compound  symmetry  functional  remark  result
monoclinic YCF  C2/m  r2SCAN+rVV10  -  total magnetic moment 0.00 μB/formula unit
tetragonal Cs2GeSi  P-42c  r²SCAN  -  magnetic moment per formula unit 0.00 μB
tetragonal CuAuB2Se4  I-4  r²SCAN  -  total magnetic moment 0.00 μB/formula unit
Zr2WVO8  Cmmm  optB88-vdW  another spin order may be lower  total spin moment 3.02 μB/formula unit
Mn2CdZnO4  I-42m  PBEsol+SOC  not the ground state  total magnetic moment 9.87 μB/formula unit
rhombohedral BiBr3  R-3c  r²SCAN  -  total spin moment 0.00 μB/formula unit
trigonal Ni9Pt2Sb  P-3m1  r²SCAN  -  net magnetisation 6.06 μB per formula unit
orthorhombic CsNa2FeO3  Pmmn  r²SCAN  -  net magnetic moment 0.00 μB per formula unit
rhombohedral InAsO3  R-3  r2SCAN+rVV10  -  net moment 0.00 μB/formula unit
orthorhombic LiGeSbSe3  Pmn21  r2SCAN+rVV10  -  net magnetisation 0.00 μB per formula unit
cubic Ba2CrTaO6  Fm-3m  PBEsol+U  not the ground state  net magnetic moment 3.0 μB/formula unit
trigonal Y2C6Te3  P-3m1  r2SCAN+rVV10  -  total spin moment per formula unit 0.00 μB
trigonal Pb4Sb5AsO18Br2  P3  HSE06+D3  -  magnetic moment 0.00 μB/formula unit
CuAl8  I4/mmm  r²SCAN  -  magnetic moment 0.00 μB per formula unit
antiperovskite Mn4N  Pm-3m  GGA-PBE  doubtful  total spin moment 1.39 μB/formula unit
trigonal BiTeI  P-3m1  rev-vdW-DF2  -  magnetic moment 0.00 μB per formula unit
cubic Sr2Rh4H13  F-43m  r²SCAN  -  magnetic moment 0.00 μB/formula unit
orthorhombic BeGeN2  Pmc21  r²SCAN  -  magnetic moment per formula unit 0.00 μB
cubic Ba2SnMnO6  Fm-3m  GGA-PBEsol  not the ground state  total magnetic moment 3.0 μB/formula unit
orthorhombic CsCu2VTe4  Ama2  r²SCAN  -  magnetic moment 0.00 μB per formula unit
tetragonal V8Co  I4/mmm  r²SCAN  -  magnetic moment 0.49 μB per formula unit
chalcopyrite AgGaSe2  I-42d  r2SCANh  -  net magnetic moment 0.00 μB per formula unit
tetragonal SmPd5As  P4/mmm  r²SCAN  4f moments left out  total magnetic moment 0.00 μB/formula unit
tetragonal PdP4S4  P42/n  r2SCAN+rVV10  -  magnetic moment 0.00 μB per formula unit